Calculated properties

With DFT (r2SCAN), we obtain for Na4Li5(BO3)3 in C2/c a hole mass (at 4° from c) of 6.9 m_e, a hole mass (along b) of 16 m_e and a hole mass (at 4° from the normal to the bc plane) of 39 m_e.
Calculations on Cs4H2BrCl in P2/m with r2SCAN+rVV10 yield a hole mass (along b) of 9.9 m_e, a hole mass (at 15° from a) of 16 m_e and a hole mass (at 15° from the normal to the ab plane) of 22 m_e.
With r2SCAN+U+rVV10, we obtain for EuFe2Cl8 in P2/c a hole mass (along c) of 39 m_e.
With r2SCAN+rVV10, we obtain for CuBaCl3 in P2_1/c, monoclinic a hole mass (along b) of 8.6 m_e, a hole mass (at 15° from c) of 13 m_e and a hole mass (at 15° from the normal to the bc plane) of 26 m_e.